{"compound": "Os2Si3", "space_group": "Pbcn", "system": "Sb on Si's site, site 8d at 0.13 0.4 0.4, in the growth that favours it most", "method": "r2SCAN with HSE06 band edges", "formation energy with Fermi level at valence band top (charge +1) [eV]": 0.40, "formation energy with Fermi level at valence band top (charge 0) [eV]": 1.82}
{"compound": "MnLaSbO6", "space_group": "P312", "system": "at 600 K", "method": "r2SCAN+U", "frequency below which heat is carried in 100 nm grains (50%) [cm-1]": 81, "frequency below which heat is carried in 100 nm grains (90%) [cm-1]": 286}
{"compound": "Au2Ag7", "space_group": "P-31m", "method": "r2SCAN", "reflectance (450 nm) [%]": 74, "reflectance (550 nm) [%]": 94, "reflectance (633 nm) [%]": 95, "reflectance (650 nm) [%]": 95}
{"compound": "Ga2Fe3", "space_group": "R-3m", "method": "r2SCAN", "unscreened plasma energy of free electrons [eV]": 3.89, "least unscreened plasma energy over polarisations [eV]": 3.58, "lowest plasmon [eV]": 16.15, "plasmonic quality −ε1/ε2 at 633 nm": 0.17, "sunlight absorbed by an opaque piece [%]": 40, "daylight through a 10 nm film [%]": 21}
{"compound": "N2H8SnF6", "space_group": "P-3m1", "method": "r2SCAN+rVV10", "remark": "elastically unstable", "elastic constant (C11) [GPa]": 38.6, "elastic constant (C12) [GPa]": 36.7, "elastic constant (C13) [GPa]": 22.3, "elastic constant (C33) [GPa]": 61.9, "elastic constant (C44) [GPa]": 14.6, "elastic constant (C14) [GPa]": 9.3}
{"compound": "PtMg2Sr", "space_group": "Cmcm", "method": "PBEsol + SOC", "phonon energy below which half of the resistivity at 77 K lies [meV]": 9.3}
{"compound": "BaGeTeO6", "space_group": "P-6c2", "system": "Er_Ba, in the growth that favours it most", "method": "r2SCAN with HSE06 band edges", "formation energy with Fermi level at valence band top (charge +1) [eV]": -0.90, "formation energy with Fermi level at valence band top (charge -1) [eV]": 7.22}
{"compound": "Re2TiSi2", "space_group": "I4/mmm", "method": "r2SCAN", "energy of formation [eV/atom]": -0.6}
{"compound": "HfAuKTe3", "space_group": "P2_1/m", "method": "r2SCAN+rVV10", "volume [Å³/atom]": 30}
{"compound": "Pt2BaO5", "space_group": "Fmmm", "method": "r2SCAN", "net moment [μB/atom]": 0.0}
{"compound": "zinc-blende CdTe", "space_group": "F-43m", "system": "As on Te's site next to As on Te's site", "method": "HSE06", "remark": "a lower state of As_Te–As_Te(+1) may be missing; the host may rearrange around As_Te(+1)", "binding energy (positive if they attract) (As_Te(0) + As_Te(+1) → As_Te–As_Te(+1)) [eV]": 0.81}
{"compound": "SnO2(110) [P4_2/mnm]/Ba2ZnAs2(010) [Ibam] heterojunction", "method": "r2SCAN+rVV10 with HSE06 band edges", "valence offset (film less substrate) [eV]": -3.09, "conduction offset (film less substrate) [eV]": -1.36}